Calculated properties

With r²SCAN, we obtain for Ga2Au2Mg3 [Cmmm] a Vzz(Ga) of 8.27 ×10²¹ V/m², an EFG asymmetry parameter η at the Ga site of 0.64, a Ga NQCC (absolute value) of 34.2 MHz and a highest ν_NQR(Ga) of 18.2 MHz.